First-principles data

We ran r²SCAN on IrSbTe (P213) and found that its static k value is 23.4. When Al3As2Sb (I-4m2) is calculated with PBEsol (remark: doubtful), the static k value is 12.5.